Computed values

* Na8As2S (#12): r2SCAN average QTAIM charge of Na 0.79 e, average QTAIM charge of As -2.29 e, average QTAIM charge of S -1.73 e
* sulphur trioxide (#40): r2SCAN+rVV10 average QTAIM charge of S 3.87 e, average QTAIM charge of O -1.29 e